## PtIrRuTa (Pmmm)
r2SCAN meta-GGA results
main component V_zz of the EFG tensor at Ta: -2.54 ×10²¹ V/m²
magnitude of e²qQ/h at the Ta site: 195 MHz
highest nuclear quadrupole resonance frequency of tantalum: 40.4 MHz
EFG asymmetry parameter η at the Ru site: 0.83

## MnMgP2O7 (P2_1/c)
r2SCAN+U results
main component V_zz of the EFG tensor at Mg: 2.33 ×10²¹ V/m²
EFG asymmetry parameter η at the Mg site: 0.16
magnitude of e²qQ/h at the Mg site: 11.2 MHz
highest nuclear quadrupole resonance frequency of magnesium: 3.35 MHz
main component V_zz of the EFG tensor at Mn: 3.20 ×10²¹ V/m²
EFG asymmetry parameter η at the Mn site: 0.78